Computed values

compound & space group & method & result \\
\hline
Sr$_{2}$SOCl$_{2}$ & C2 & r²SCAN+D3(BJ) & cell volume V 292.7 Å³; number of formula units Z 2; volume per atom 24.39 Å³ \\
Ag6Bi2SC4O16 & Fd-3 & MACE-MPA-0 (machine-learned potential) & conventional cell volume 3365 Å³; number of atoms in the cell 232 \\